Ga4CrV4 in I4/mmm by DFT-r2SCAN → energy above hull 85 meV/atom, cohesive energy 3.91 eV/atom, states at Fermi level 0.57 per eV per atom, unenhanced Sommerfeld coefficient 12.15 mJ/(mol K²), density 7.07 g/cm³
SnSO4 in P-1 by r2SCAN+rVV10 → isochoric heat capacity (50 K) 31.2 J/(mol K), isochoric heat capacity (100 K) 56.4 J/(mol K), isochoric heat capacity (200 K) 84.0 J/(mol K), isochoric heat capacity (298 K) 101.4 J/(mol K), isochoric heat capacity (600 K) 130.2 J/(mol K), isochoric heat capacity (1000 K) 141.6 J/(mol K)
Ag2LiGe in Fm-3m by DFT-PBEsol → lowest optical phonon at the zone centre (negative if imaginary) 96.14 cm⁻¹, mean linear thermal expansion coefficient at 300 K 23.29 10⁻⁶/K, mean Grüneisen parameter at 300 K 2.248, heat capacity at constant pressure at 300 K 98.68 J/(mol K), entropy at 298.15 K 156.92 J/(mol K)
ZnAg2Ba5 in I4/mcm by DFT-r2SCAN → energy above hull 28 meV/atom, cohesive energy 2.34 eV/atom, states at Fermi level 0.71 per eV per atom, unenhanced Sommerfeld coefficient 13.36 mJ/(mol K²), density 4.83 g/cm³
Co3Ca2Ge5 in C2/c by DFT-r2SCAN → energy above hull 30 meV/atom, cohesive energy 4.13 eV/atom, states at Fermi level 0.34 per eV per atom, unenhanced Sommerfeld coefficient 7.9 mJ/(mol K²), density 6.30 g/cm³
HgTb in Pm-3m by DFT-r2SCAN (remark: 4f levels left out) → energy above hull 0.0 meV/atom, states at Fermi level 0.81 per eV per atom, unenhanced Sommerfeld coefficient 3.82 mJ/(mol K²), density 11.72 g/cm³, formation energy with spin-orbit coupling -0.617 eV/atom
Ba3SrAu in Pm-3m by DFT-r2SCAN → energy above hull 24 meV/atom, cohesive energy 2.60 eV/atom, states at Fermi level 0.68 per eV per atom, unenhanced Sommerfeld coefficient 8.00 mJ/(mol K²), density 4.17 g/cm³, formation energy with spin-orbit coupling -0.333 eV/atom
Al5P2As2Sb in Imm2 by DFT-r2SCAN → lowest optical phonon at the zone centre (negative if imaginary) 65.79 cm⁻¹, mean linear thermal expansion coefficient at 300 K 3.542 10⁻⁶/K, mean Grüneisen parameter at 300 K 0.524, heat capacity at constant pressure at 300 K 216.1 J/(mol K), entropy at 298.15 K 259.1 J/(mol K)
Cu2NiRh in C2/m by PBEsol+DMFT → electronic heat capacity coefficient γ 20.168 mJ/(mol K²)
VW2S3Se3 in Cm by PBEsol+DMFT → electronic heat capacity coefficient γ 13.302 mJ/(mol K²)
Ir3Cr in P6_3/mmc by PBEsol+DMFT → electronic heat capacity coefficient γ 13.720 mJ/(mol K²)
Sc5As4Se in I4/m by a learned potential, harmonic, on a structure that the potential relaxed and DFT didn't → ratio of the lowest phonon gap's upper edge to its lower (1 if there is no gap) by a learned potential 1, zero-point energy by a learned potential 35.0 meV per atom, vibrational entropy at 298 K by a learned potential 297 J/(mol K)
PaPtCu in P63/mmc by DFT-r2SCAN → energy above hull 2 meV/atom, cohesive energy 5.98 eV/atom, states at Fermi level 0.62 per eV per atom, unenhanced Sommerfeld coefficient 4.41 mJ/(mol K²), density 14.89 g/cm³, formation energy with spin-orbit coupling -0.689 eV/atom
Ni2Zn2Ge in P-3m1, (10-10) surface, 3.4 Å film by PBEsol+DMFT → electronic heat capacity coefficient γ 8.620 mJ/(mol K²)
HfTaN in P3m1 by r2SCAN, harmonic, at constant volume → harmonic heat capacity at 298 K by r2SCAN 62.7 J/(mol K)
Co3Al4 in I4/mmm, +1.5% biaxial strain in the (001) plane by PBEsol+DMFT → electronic heat capacity coefficient γ 48.013 mJ/(mol K²)
Al2H5F in C2 by DFT-PBEsol → mean linear thermal expansion coefficient at 300 K 13.91 10⁻⁶/K, mean Grüneisen parameter at 300 K 0.572, heat capacity at constant pressure at 300 K 92.32 J/(mol K), entropy at 298.15 K 75.640 J/(mol K)
CuAuSe2S2 in P21/m by DFT-r2SCAN → vibrational entropy (50 K) 27.6 J/(mol K), vibrational entropy (100 K) 75.6 J/(mol K), vibrational entropy (200 K) 152.4 J/(mol K), vibrational entropy (298 K) 205.8 J/(mol K), vibrational entropy (600 K) 306.6 J/(mol K), vibrational entropy (1000 K) 382.2 J/(mol K)
Au2Cu8Pt in Immm by DFT-r2SCAN → energy above hull 82 meV/atom, cohesive energy 3.98 eV/atom, states at Fermi level 0.30 per eV per atom, unenhanced Sommerfeld coefficient 7.7 mJ/(mol K²), density 12.21 g/cm³, formation energy with spin-orbit coupling -0.011 eV/atom
In2AsP in P-4m2 by r2SCAN+rVV10, harmonic → highest phonon by r2SCAN with dispersion forces 329 cm⁻¹, vibrational entropy at 298 K by r2SCAN with dispersion forces 140.0 J/(mol K), frequency of the most imaginary phonon by r2SCAN with dispersion forces (negative, or 0 if there is none) 0 cm⁻¹, root-mean-square displacement of In along one axis at 0 K by r2SCAN 0.0413 Å, mean force constant of In by r2SCAN 137 N/m, root-mean-square displacement of In along one axis at 298 K by r2SCAN with dispersion forces 0.1066 Å
Ba2OSe in Pnma by r2SCAN+rVV10 → vibrational entropy (50 K) 29.2 J/(mol K), vibrational entropy (100 K) 69.6 J/(mol K), vibrational entropy (200 K) 126.4 J/(mol K), vibrational entropy (298 K) 163.2 J/(mol K), vibrational entropy (600 K) 231.2 J/(mol K), vibrational entropy (1000 K) 281.6 J/(mol K)
RuMoNb2 in P4/mmm by PET-OMAD-S (machine-learned potential) → entropy at 298.15 K 121.48 J/(mol K)
Sn6TeSe5 in C2/m by r2SCAN+rVV10 → energy above hull 44 meV/atom, cohesive energy 3.47 eV/atom, states at Fermi level 0.002 per eV per atom, unenhanced Sommerfeld coefficient 0.06 mJ/(mol K²), density 6.20 g/cm³, formation energy with spin-orbit coupling -0.392 eV/atom
Ba2Rh3PdSb4 in P-4m2 by DFT-r2SCAN → energy above hull 29 meV/atom, cohesive energy 4.27 eV/atom, states at Fermi level 0.56 per eV per atom, unenhanced Sommerfeld coefficient 13.3 mJ/(mol K²), density 8.32 g/cm³, formation energy with spin-orbit coupling -0.798 eV/atom
PaTh3La3O13 in R3 by r2SCAN, quasi-harmonic to first order, at constant pressure, with the electrons' part, if any → heat capacity at constant pressure at 300 K by r2SCAN 424 J/(mol K)
Ho4Sb3 in I-43d by r2SCAN+rVV10 (remark: 4f levels left out) → energy above hull 40 meV/atom, states at Fermi level 0.90 per eV per atom, unenhanced Sommerfeld coefficient 14.77 mJ/(mol K²), density 9.12 g/cm³, formation energy with spin-orbit coupling -1.171 eV/atom
B19 MoRh in Pmma by PET-OMAD-S (machine-learned potential) → lowest optical phonon at the zone centre (negative if imaginary) 87.00 cm⁻¹, mean linear thermal expansion coefficient at 300 K 8.650 10⁻⁶/K, mean Grüneisen parameter at 300 K 2.346, heat capacity at constant pressure at 300 K 47.88 J/(mol K), entropy at 298.15 K 62.40 J/(mol K)
CoLa in P6_3/mmc, -0.5% equibiaxial strain in (0001) by PBEsol+DMFT → electronic heat capacity coefficient γ 16.568 mJ/(mol K²)
Np2PaLi3Te6 in C2/m by r2SCAN+rVV10 → cohesive energy 4.24 eV/atom, states at Fermi level 0.46 per eV per atom, unenhanced Sommerfeld coefficient 13.0 mJ/(mol K²), density 7.00 g/cm³, formation energy with spin-orbit coupling -1.129 eV/atom
YAlSe3 in Pm by r2SCAN+rVV10 → isochoric heat capacity (50 K) 40.0 J/(mol K), isochoric heat capacity (100 K) 77.5 J/(mol K), isochoric heat capacity (200 K) 106.5 J/(mol K), isochoric heat capacity (298 K) 115.5 J/(mol K), isochoric heat capacity (600 K) 122.5 J/(mol K), isochoric heat capacity (1000 K) 124.0 J/(mol K)
NiNb in P2_1/m, constrained to the MoNi lattice by PBEsol+DMFT → electronic heat capacity coefficient γ 5.886 mJ/(mol K²)
La2Pt3AgZn4 in P-4m2 by DFT-r2SCAN → energy above hull 48 meV/atom, cohesive energy 4.11 eV/atom, states at Fermi level 0.53 per eV per atom, unenhanced Sommerfeld coefficient 12.5 mJ/(mol K²), density 10.46 g/cm³, formation energy with spin-orbit coupling -0.723 eV/atom